Computed values

Formula; Space group; Theory; Remark; Result
La4Ni6Pt2SiGe7; No. 121; SG4; -; "conventional cell volume 679.2 Å³; number of atoms in the cell 40"
MgW2C3; No. 194; DFT-r2SCAN; -; unit cell volume (12 atoms) 127.8 Å³
rock-salt hafnium mononitride; No. 225; PET-OMat-S (machine-learned potential); -; volume of the unit cell (Z = 4) 93.20 Å³
KTlCo2O4; I-4; r²SCAN+U; -; volume of the unit cell (Z = 2) 244.8 Å³
gallium vanadate (GaVO4); No. 20; r²SCAN+U; -; "unit cell volume 435.1 Å³; number of atoms in the cell 24"
Mg2VO3; Immm; PET-OMat-S (machine-learned potential); -; unit cell volume (12 atoms) 121.0 Å³
Ag2Co2TiSe6; No. 162; DFT-PBEsol; -; volume of the conventional unit cell (11 atoms) 212.1 Å³
Hf5Re3Hg3; No. 107; DFT-r2SCAN; -; "unit-cell volume 423.3 Å³; number of formula units Z 2"
MnPdNi4; No. 216; DFT-PBEsol; -; unit cell volume (Z = 4) 280.8 Å³
Ti4PdCu; No. 10; DFT-PBEsol; doubtful: it relaxed to a cell whose proportions differ from the given one's by over 8%; "unit-cell volume 91.61 Å³; number of formula units Z 1"
SiO2; Pna21; PET-OMAD-S (machine-learned potential); -; "unit cell volume (Z = 4) 182.2 Å³; volume per atom 15.18 Å³"
CsNaH2I4; No. 97; DFT-r2SCAN; -; "unit cell volume 601.8 Å³; number of formula units Z 2"